At the GFN1-xTB (tight binding) level, ordered In₀.₄Ga₀.₆P (Imm2) shows a cell volume V of 472.5 Å³ and a number of atoms in the cell of 20.
According to HSEsol, NbO₄Ta (C2/m) has a unit cell volume of 316.8 Å³ and a number of formula units Z of 4.
According to DFT-PBE, ordered Ga₀.₂Al₀.₈P₀.₂As₀.₈ (R3m) has a conventional cell volume (hexagonal axes) of 689.5 Å³ and a number of atoms in the cell of 30.
At the PET-OMAD-S (machine-learned potential) level, Hf2CN (P4/mmm) shows a unit cell volume (Z = 1) of 47.15 Å³ and a volume per atom of 11.79 Å³.
According to DFT-PBEsol, Cd₂Te₃Zn (P3m1) has a unit cell volume (6 atoms) of 193.1 Å³.
At the DFT-PBEsol level, Al₂BaPdPt (Cmme) (remark: doubtful: it relaxed to a cell whose proportions differ from the given one's by over 8%) shows a volume of the unit cell (Z = 4) of 410.3 Å³ and a volume per atom of 20.51 Å³.
According to DFT-PBE, Fe₅Rh₉Sn₅ (I-4) has a unit cell volume (Z = 2) of 597.4 Å³ and a volume per atom of 15.72 Å³.
At the r2SCAN+U level, C₂FeGaLi₂O₁₄Zn₆ (Pc) shows a volume of the conventional unit cell (Z = 2) of 575.6 Å³ and a volume per atom of 11.07 Å³.
At the r2SCAN+rVV10 level, YMgCH (Pnma) shows a volume of the conventional unit cell (Z = 4) of 208.2 Å³.
According to HSE06+D3, Al₂GaN₃ (Cm) has a volume of the conventional unit cell of 251.3 Å³, a number of formula units Z of 4 and a volume per atom of 10.47 Å³.
At the PET-MAD-S 1.6 (machine-learned potential) level, InN₂Y₃ (P6₃/mmc) shows a volume of the unit cell of 226.1 Å³, a number of atoms in the cell of 12 and a volume per atom of 18.84 Å³.
According to DFT (r2SCAN), orthorhombic MnO₃Y (Pnma) has a unit cell volume (20 atoms) of 225.6 Å³.
At the DFT-PBEsol level, Ba2Li (I4/mcm) shows a cell volume V (Z = 4) of 566.0 Å³.
At the DFT (r2SCAN) level, C40 Si₂Ta (P6₂22) shows a conventional cell volume (Z = 3) of 129.7 Å³.
According to DFT (r2SCAN), C₄TiZr₃ (Pm-3m) has a unit cell volume of 99.44 Å³ and a number of formula units Z of 1.
According to DFT (r2SCAN), Al₅GaN₆ (P3m1) has a unit cell volume of 127.0 Å³ and a number of atoms in the cell of 12.